Formula  Symmetry  System  Functional  Result
CsCuO  Cmcm  -  hybrid DFT (HSE06)  calculated band gap 2.20 eV
MgY₃N  Pmmm  -  DFT (r2SCAN)  permittivity at 633 nm (ε1) -0.99; permittivity at 633 nm (ε2) 18
IrRhCo₁₄  P4/mmm  -  r2SCAN+SOC  spin magnetisation 1.83 T
Mn2Ge  P63/mmc  (0001) surface, ending in MnGe over Mn  DFT (r2SCAN)  work function 4.28 eV